[r²SCAN] perovskite MnPrO3: energy above hull = 0.0 meV/atom, states at Fermi level = 0.10 per eV per atom, unenhanced Sommerfeld coefficient = 1.20 mJ/(mol K²), density = 6.81 g/cm³, net moment without 4f moments = 4 μB per formula unit
[r²SCAN] monoclinic palladium diphosphide (PdP2) (space group C2/c): lowest optical phonon at the zone centre (negative if imaginary) = 122.4 cm⁻¹, mean linear thermal expansion coefficient at 300 K = 5.206 10⁻⁶/K, mean Grüneisen parameter at 300 K = 0.819, heat capacity at constant pressure at 300 K = 63.27 J/(mol K), entropy at 298.15 K = 68.25 J/(mol K)